First-principles data

formula; space group; functional; result
double perovskite NaLa2IrO6; -; r2SCAN meta-GGA; "number of electrons in occupied 2p states per O atom 4.8; occupied O 2p band centre relative to the VBM -3.32 eV"
ZrNbW14; Cmmm; r2SCAN meta-GGA; ρλ product along the least favorable axis 12.1 ×10⁻¹⁶ Ω m²